DFT results

[r2SCAN meta-GGA] triclinic IrPdPt3 (P-1): hull distance = 49 meV per atom, E_coh = 5.63 eV atom⁻¹, N(E_F) = 1.52 per eV per atom, bare electronic specific heat coefficient γ = 17.95 mJ/(mol K²), ρ_calc = 19.62 g/cm^3, spin-orbit-corrected formation energy per atom = 0.021 eV atom⁻¹
[PBEsol+DMFT] monoclinic La2CoAg (P21/m), uniaxially strained by -1.5% along [010]: coefficient of the T-linear term in the electronic heat capacity = 8.044 mJ/(mol K²)